| compound | space group | system | functional | result |
|---|---|---|---|---|
| TaMoSSe3 | P3m1 | - | HSE | density of states within about 0.2 eV of the Fermi level 0.352 states/eV per atom |
| PtFeP<sub>2</sub> | P2<sub>1</sub>/m | - | SCAN+rVV10 | density of states within about 0.2 eV of the Fermi level 0.325 states/eV per atom; spin polarisation near the Fermi level 52.98 %; largest spin moment on one atom 0.461 μB |
| HfRh<sub>6</sub>Ga | P4/mmm | - | WC | density of states within about 0.2 eV of the Fermi level 0.846 states/eV per atom |
| Ge<sub>3</sub>Se<sub>2</sub>S | Amm2 | +1.6% (001) biaxial strain | r2SCAN-L | density of states within about 0.2 eV of the Fermi level 0.062 states/eV per atom |